Task: estimate the SCAN result for HfNi3Zn4 (I4/mmm).
Answer: density of states within about 0.2 eV of the Fermi level 0.389 states/eV per atom

Task: estimate the HSE06 result for Ru<sub>2</sub>Cu (P6<sub>3</sub>/mmc).
Answer: density of states within about 0.2 eV of the Fermi level 0.871 states/eV per atom

Task: estimate the r²SCAN+SOC result for La2Pd4In3Si (P-4m2) (remark: doubtful).
Answer: density of states within about 0.2 eV of the Fermi level 0.554 states/eV per atom

Task: estimate the r2SCAN result for Cu3Au-type PtCu<sub>3</sub> (uniaxial [110] strain of +3%, laterally clamped).
Answer: density of states within about 0.2 eV of the Fermi level 0.435 states/eV per atom, mean Fermi velocity 6.038 10⁵ m/s, energy relative to the unstrained cell 9.310 meV/atom and uniaxial stress, positive in tension 7.591 GPa

Q: What does PBEsol give for Cd<sub>3</sub>Ga<sub>2</sub> (P-3m1)?
A: The density of states within about 0.2 eV of the Fermi level is 0.327 states/eV per atom, the elastic constant C11 is 59.50 GPa, the elastic constant C12 is 51.81 GPa, the elastic constant C13 is 37.22 GPa, the elastic constant C33 is 75.96 GPa and the elastic constant C44 is 1.42 GPa.

Task: estimate the LDA result for Zr<sub>3</sub>VCN<sub>3</sub> (P4/mmm) (fixed Zr<sub>3</sub>HfCN<sub>3</sub> cell).
Answer: density of states within about 0.2 eV of the Fermi level 0.569 states/eV per atom, spin polarisation near the Fermi level 33.68 % and largest spin moment on one atom 0.974 μB

Task: estimate the r²SCAN+SOC result for rutile ruthenia.
Answer: density of states within about 0.2 eV of the Fermi level 0.508 states/eV per atom

Q: What does BEEF-vdW give for TiIr<sub>3</sub> (Pm-3m) (fixed TiNi<sub>3</sub> cell)?
A: The density of states within about 0.2 eV of the Fermi level is 0.508 states/eV per atom and the mean Fermi velocity is 6.155 10⁵ m/s.

Task: estimate the LDA result for PbSiP2 (I-42d).
Answer: density of states within about 0.2 eV of the Fermi level 0.027 states/eV per atom

Q: What does LDA give for BaCaIr<sub>2</sub>N<sub>2</sub> (P-4m2)?
A: The density of states within about 0.2 eV of the Fermi level is 0.326 states/eV per atom.

Q: What does PBEsol give for Ti<sub>3</sub>Pt (P6<sub>3</sub>/mmc)?
A: The density of states within about 0.2 eV of the Fermi level is 1.280 states/eV per atom.

Task: estimate the MS-B86bl result for TiFeB<sub>2</sub> (Amm2).
Answer: density of states within about 0.2 eV of the Fermi level 0.336 states/eV per atom, mean Fermi velocity 2.980 10⁵ m/s, spin polarisation near the Fermi level 32.56 % and largest spin moment on one atom 1.849 μB

Task: estimate the PBEsol result for TaW (Cmme).
Answer: density of states within about 0.2 eV of the Fermi level 0.677 states/eV per atom, mean Fermi velocity 5.975 10⁵ m/s, Drude plasma energy (mean over directions) 7.292 eV and resistivity times mean free path, ρλ (mean over directions) 7.006 10⁻¹⁶ Ω m²

Task: estimate the LDA result for MoRuGe (P-6m2).
Answer: density of states within about 0.2 eV of the Fermi level 0.340 states/eV per atom and mean Fermi velocity 5.561 10⁵ m/s

Task: estimate the r2SCAN result for B8 aluminium arsenide (biaxial ε<sub>∥</sub> = -2%, (0001) plane).
Answer: density of states within about 0.2 eV of the Fermi level 0.192 states/eV per atom, mean Fermi velocity 6.149 10⁵ m/s and mean in-plane stress, positive in tension -3.442 GPa

Task: estimate the PBEsol result for TiCr<sub>2</sub> (Fd-3m) (-2.4% [111] uniaxial strain) (remark: doubtful: the k-mesh, or the interpolation on it, may be too coarse).
Answer: density of states within about 0.2 eV of the Fermi level 0.543 states/eV per atom

Q: What does SCAN+rVV10 give for Zr<sub>3</sub>Pt (Pm-3n) (fixed Ti<sub>3</sub>Pt cell)?
A: The density of states within about 0.2 eV of the Fermi level is 0.904 states/eV per atom.

Q: What does AM05 give for Ti2Fe2Ir2SnAl (P-4m2) (-3% uniaxial strain along [110])?
A: The density of states within about 0.2 eV of the Fermi level is 0.394 states/eV per atom, the spin polarisation near the Fermi level is 45.65 % and the largest spin moment on one atom is 0.573 μB.

Q: What does r2SCAN give for HfSnSi2CGe3 (Cm)?
A: The density of states within about 0.2 eV of the Fermi level is 0.099 states/eV per atom.

Task: estimate the r2SCAN result for La<sub>6</sub>GaPb<sub>2</sub> (Amm2).
Answer: density of states within about 0.2 eV of the Fermi level 0.962 states/eV per atom

Task: estimate the WC result for Ag<sub>4</sub>Pt<sub>4</sub>Bi (I4/mmm).
Answer: density of states within about 0.2 eV of the Fermi level 0.528 states/eV per atom

Task: estimate the optPBE-vdW result for anti-NiAs-type niobium(III) nitride (+3% [11-20] uniaxial strain).
Answer: density of states within about 0.2 eV of the Fermi level 0.217 states/eV per atom, mean Fermi velocity 4.410 10⁵ m/s, energy relative to the unstrained cell 13.49 meV/atom and uniaxial stress, positive in tension 13.34 GPa

Task: estimate the r2SCAN result for Rh<sub>2</sub>ZnIn (P4/mmm).
Answer: density of states within about 0.2 eV of the Fermi level 0.312 states/eV per atom and mean Fermi velocity 6.365 10⁵ m/s

Q: What does PBEsol give for SnGeAs<sub>2</sub> (I-42d) (fixed ZnGeAs<sub>2</sub> cell)?
A: The density of states within about 0.2 eV of the Fermi level is 0.760 states/eV per atom.

Task: estimate the r²SCAN+D3(BJ) result for SrCdAgSn2 (I-4m2).
Answer: density of states within about 0.2 eV of the Fermi level 0.205 states/eV per atom

Q: What does PBEsol give for Zr<sub>3</sub>RhCu<sub>2</sub>Al<sub>3</sub> (P-62m)?
A: The density of states within about 0.2 eV of the Fermi level is 0.804 states/eV per atom, the shear modulus (Hill average) is 68.08 GPa, the Young's modulus (Hill average) is 175.9 GPa, the elastic constant C11 is 220.0 GPa, the elastic constant C12 is 87.11 GPa and the elastic constant C13 is 116.8 GPa.

Task: estimate the HSE06 result for Ta<sub>2</sub>MoN<sub>3</sub> (R32) (+2% [0001] uniaxial strain).
Answer: density of states within about 0.2 eV of the Fermi level 0.336 states/eV per atom, energy relative to the unstrained cell 9.365 meV/atom and uniaxial stress, positive in tension 14.12 GPa

Q: What does LDA (VWN) give for FeCo<sub>6</sub>Sb (P4/mmm)?
A: The density of states within about 0.2 eV of the Fermi level is 1.517 states/eV per atom, the spin polarisation near the Fermi level is -36.69 % and the largest spin moment on one atom is 2.260 μB.

Task: estimate the r2SCAN result for Ta3Zr2Fe2 (C2/m) (-1.2% biaxial strain in the (001) plane).
Answer: density of states within about 0.2 eV of the Fermi level 0.760 states/eV per atom, energy relative to the unstrained cell 3.124 meV/atom and mean in-plane stress, positive in tension -2.527 GPa

Q: What does r2SCAN give for MgCo<sub>2</sub>BiO<sub>6</sub> (R3) (biaxial ε<sub>∥</sub> = -3%, (0001) plane)?
A: The density of states within about 0.2 eV of the Fermi level is 0.373 states/eV per atom, the energy relative to the unstrained cell is 22.06 meV/atom and the mean in-plane stress, positive in tension is -11.68 GPa.

Q: What does r²SCAN+SOC give for Fr2WOCl5 (I4mm) (at 4 GPa)?
A: The density of states within about 0.2 eV of the Fermi level is 0.419 states/eV per atom.

Q: What does PBEsol give for CsNaCrCl<sub>6</sub> (P312)?
A: The density of states within about 0.2 eV of the Fermi level is 0.826 states/eV per atom, the spin polarisation near the Fermi level is 99.96 %, the elastic constant C11 is 15.90 GPa, the elastic constant C12 is 13.75 GPa, the elastic constant C13 is 9.03 GPa and the elastic constant C33 is 15.21 GPa.